Simulation summary

CaZnAs in C2/m by PBEsol+D3 => unit cell volume 256.4 Å³, number of atoms in the cell 12
Ga4SbAs2P in P-42m, tetragonal by GFN1-xTB (tight binding) => volume of the conventional unit cell 198.4 Å³, number of formula units Z 1
CeSc8Ge2S8 in P2/m by r²SCAN => volume of the unit cell (Z = 1) 387.8 Å³
K5NaSe3 in P-62m, hexagonal by r²SCAN => cell volume 327.3 Å³, number of formula units Z 1, volume per atom 36.37 Å³
TiO2 in Pnma, orthorhombic by MACE-MPA-0 (machine-learned potential) (remark: doubtful) => volume of the unit cell 207.3 Å³, number of atoms in the cell 12, volume per atom 17.28 Å³
InY3Al2N6 in P3m1, trigonal by GGA-PBE => volume of the unit cell (Z = 1) 184.9 Å³, volume per atom 15.41 Å³
WNbSb2 in P-6m2 by MACE-MPA-0 (machine-learned potential) (remark: doubtful: it relaxed to a cell whose proportions differ from the given one's by over 8%) => unit cell volume (4 atoms) 80.41 Å³
AsP3Se6 in Cm, monoclinic by rev-vdW-DF2 => unit cell volume (20 atoms) 452.0 Å³